DFT results

formula; symmetry; method; result
NbPt2Se3Te3; P3m1; rev-vdW-DF2; unit cell volume (Z = 1) 214.7 Å³
Sr2La2FeTi3SiN7; P21/m; r2SCAN meta-GGA; unit-cell volume (32 atoms) 484.8 Å³
MgCuMo2O8; P2; PET-OMat-S (machine-learned potential); "cell volume V 134.0 Å³; number of atoms in the cell 12; volume per atom 11.16 Å³"
szomolnokite (FeSO4·H2O); -; DFT-LDA; "volume of the conventional unit cell 339.8 Å³; number of atoms in the cell 36"
SiGe; Pmma; PET-OMAD-S (machine-learned potential); "unit cell volume 84.95 Å³; number of formula units Z 2"
Mg6Ag2Pd; P-3m1; rMS-RPBEl; unit cell volume (Z = 1) 173.0 Å³
Pd3Se8; R-3; r2SCAN meta-GGA; "unit-cell volume (hexagonal axes) 710.5 Å³; number of atoms in the cell 33; volume per atom 21.53 Å³"
Sr2CuFeO3S; P4/nmm; r2SCAN meta-GGA; unit cell volume (Z = 2) 236.6 Å³
Er3Al5O12; Ia-3d; r2SCAN meta-GGA; unit-cell volume (Z = 8) 1699 Å³
Cs4RbF5; I4/m; r2SCAN meta-GGA; "volume of the conventional unit cell 524.2 Å³; number of formula units Z 2"
SrPdTe; P-6m2; r2SCAN+rVV10; "conventional cell volume (Z = 1) 79.02 Å³; volume per atom 26.34 Å³"
MgIrAgIn; P-43m; DFT (PBEsol); "unit cell volume 268.9 Å³; number of formula units Z 4"
BaNi3; R-3m; r2SCAN+rVV10; "unit cell volume (hexagonal axes) 226.7 Å³; number of atoms in the cell 12; volume per atom 18.89 Å³"
CuCrZrS4; P2/m; r2SCAN meta-GGA; unit cell volume (14 atoms) 255.4 Å³
Ca2Pd3Au4; Fmmm; r2SCAN meta-GGA; "conventional cell volume (Z = 4) 680.8 Å³; volume per atom 18.91 Å³"
KAg2As; I41/amd; HSEsol; "volume of the conventional unit cell 506.6 Å³; number of atoms in the cell 16"